La3AuSiSe7 [P6_3] by r²SCAN and r²SCAN+rVV10 => high-frequency dielectric constant 7.88, ionic dielectric constant 7.33, index of refraction (n) 2.81, birefringence Δn 0.067, optical reflectivity at photon energies below Eg 0.225, optical polarizability 51.2 Å³ per formula unit
HfZr2Pt4Sb4 [I-42m] by HSE06 => high-frequency dielectric constant 14.8, index of refraction (n) 3.84, birefringence Δn 0.060, optical reflectivity at photon energies below Eg 0.345, optical polarizability 49.8 Å³ per formula unit
NiMnCr2O6 [R3] by r²SCAN+U and HSE06 => high-frequency dielectric constant 6.14, ionic dielectric constant 5.32, index of refraction (n) 2.48, birefringence Δn 0.030, optical reflectivity at photon energies below Eg 0.180, optical polarizability 14.5 Å³ per formula unit
Sr3GaP3 [Cmce] by HSE06 => high-frequency dielectric constant 7.30, index of refraction (n) 2.70, birefringence Δn 0.115, optical reflectivity at photon energies below Eg 0.211, optical polarizability 29.9 Å³ per formula unit